DFT results

Within a learned potential, at 300 K with vibrations, on a structure that the potential relaxed and DFT didn't, Ir5Cu2SiB2 (P4/mbm, No. 127) is found to have a mean atomic volume at T = 300 K from a machine-learned force field with lattice vibrations of 12.15 Å3/atom.

Within a learned potential, at 300 K with vibrations, on a structure that the potential relaxed and DFT didn't, Na2Sr2PbO5 (P-1, No. 2) is found to have a mean atomic volume at T = 300 K from a machine-learned force field with lattice vibrations of 15.17 Å3/atom.